| compound | space group | theory | remark | result |
|---|---|---|---|---|
| trigonal La$_{3}$TeS$_{2}$ | P-3m1, trigonal | PBEsol | - | unit-cell volume (Z = 1) 161.9 Å³ |
| rhombohedral Lu$_{3}$IrO$_{6}$ | R-3, rhombohedral | MACE-MPA-0 (machine-learned potential) | - | unit-cell volume (hexagonal axes, 60 atoms) 793.6 Å³ |
| hexagonal Mo$_{2}$Ru$_{3}$Ni$_{3}$ | P-6m2, hexagonal | PET-OMat-S (machine-learned potential) | - | unit-cell volume 105.3 Å³; number of atoms in the cell 8 |
| Na2MgSeS | I212121 | LAK | doubtful: the cell isn't fully relaxed | unit-cell volume 516.3 Å³; number of formula units Z 4 |
| monoclinic Sr$_{2}$MgAlIn$_{2}$ | Cm, monoclinic | r²SCAN+D3(BJ) | - | unit-cell volume (12 atoms) 339.8 Å³; volume per atom 28.31 Å³ |
| Pt2In | P-1 | HSEsol | - | unit-cell volume (Z = 2) 97.29 Å³ |
| triclinic C$_{4}$H$_{5}$N$_{3}$S | P-1, triclinic | rVV10 | - | unit-cell volume (Z = 2) 272.4 Å³; volume per atom 10.48 Å³ |
| trigonal Zn$_{4}$ZrMo$_{6}$N$_{12}$ | P312, trigonal | r²SCANh | - | unit-cell volume (23 atoms) 236.4 Å³ |
| trigonal Ca$_{2}$CuZn$_{6}$ | P-3m1, trigonal | r2SCAN | - | unit-cell volume (Z = 1) 160.8 Å³ |
| hexagonal CeNiSi | P6$_{3}$/mmc, hexagonal | r²SCAN+rVV10 | - | unit-cell volume 110.5 Å³; number of atoms in the cell 6 |
| alpha′-Ag3In | Pm-3m | PET-OMAD-S (machine-learned potential) | - | unit-cell volume 71.02 Å³; number of atoms in the cell 4 |
| CuPtSn8 | C222 | optPBE-vdW | - | unit-cell volume 505.7 Å³; number of atoms in the cell 20 |
| cubic Lu$_{2}$IrNi | Fm-3m, cubic | r2SCAN | - | unit-cell volume 291.8 Å³; number of atoms in the cell 16 |
| monoclinic Li$_{3}$Ag$_{2}$FeCl$_{8}$ | C2/m, monoclinic | r²SCAN+U | - | unit-cell volume (Z = 2) 584.1 Å³ |
| tetragonal ordered Mg$_{0.5}$Cd$_{0.5}$S | I-42d, tetragonal | optPBE-vdW | - | unit-cell volume (16 atoms) 393.7 Å³; volume per atom 24.61 Å³ |
| rhombohedral CaHfN$_{2}$ | R-3m, rhombohedral | SevenNet-0 (machine-learned potential) | - | unit-cell volume (hexagonal axes) 158.1 Å³; number of atoms in the cell 12 |